r2SCAN gives Sc6Zn2Al (Immm, no. 71) a unscreened plasma energy of free electrons of 1.55 eV, a least unscreened plasma energy over polarisations of 1.32 eV, a lowest plasmon of 13.27 eV, a plasmonic quality −ε1/ε2 at 633 nm of 0.32, a sunlight absorbed by an opaque piece of 41 % and a daylight through a 10 nm film of 31 %. r²SCAN shifted to the HSE06 gap predicts that Cs3GaGe2O7 (C2/c, no. 15) has an onset of direct absorption at 1 per μm of 5.30 eV, a calculated onset above band gap of 0.32 eV, an onset of direct absorption at 10 per μm of 6.28 eV, a direct absorption at 589 nm of 0.00 per μm and an efficiency of an ideal solar cell 0.5 μm thick by direct absorption of 0.0 %. r2SCAN gives Ca2Rh5InB2 (P4/mbm) an electrons per atom (filled shells, B 2p) of 2.4 and a band centre from the Fermi level (filled shells, B 2p) of -4.06 eV. r²SCAN+rVV10 predicts that Zr3TeCl7 (P-3m1, no. 164) has a volume of 26.7 Å³/atom.